DFT results

DFT-r2SCAN predicts that a TiPdGe/Ge(110) Schottky junction has an interfacial energy of 0.94 J m-2.
DFT-r2SCAN gives an YB2/AlGaN2(000-1) Schottky junction an interfacial energy of 0.21 J m-2.
DFT-r2SCAN gives a Ni2P/AlN(0001) Schottky junction an interfacial energy of 1.83 J m-2.
DFT-r2SCAN gives a HfRh/β-Ga2O3(001) Schottky junction an interfacial energy of -1.99 J m-2.
DFT-r2SCAN predicts that a Pt/InAs(110) Schottky junction has an interfacial energy of -0.27 J m-2.
DFT-r2SCAN predicts that an AuAl2/InP(110) Schottky junction has an interfacial energy of 0.46 J m-2.
DFT-r2SCAN gives a CoGa/AlN(000-1) Schottky junction an interfacial energy of 1.54 J m-2.
DFT-r2SCAN gives HfSn on ZnO(0001) an interfacial energy of -2.70 J m-2.